{"formula": "Ca2ZnY", "sg": "#99", "xc": "mBEEF", "conventional cell volume (4 atoms) [Å³]": 128.2}